PBE gives SnSc$_3$O (space group Pm$\bar{3}$m) a net magnetic moment of 0.00 μB per formula unit.

r²SCAN+rVV10 predicts that InCsBr$_2$ (space group Cmcm) has a magnetic moment of 0.00 μB/formula unit.